Calculations on the F-43m BeTe(110)/P-4m2 AlGaAs2(112) [zincblende (110)] heterojunction, lattice match 2 with r2SCAN+rVV10 (remark: not checked against measurements) yield a band offset VBM(BeTe) − VBM(AlGaAs2) of 0.04 eV and a band offset CBM(BeTe) − CBM(AlGaAs2) of 0.70 eV.

With r2SCAN, we obtain for Ag2HfS3 (Cmce) a heat of formation of -0.96 eV per atom.

With LDA, we obtain for the V_Zn⁰ defect (site 3 of 7) in Zn7S4Te3 (R3m) (cell size N_atoms = 42) a largest on-site spin moment of 0.002 μB.

Calculations on CuFe(PO4)2 (P21/m) with HSE06 yield a calculated band-gap energy of 1.25 eV.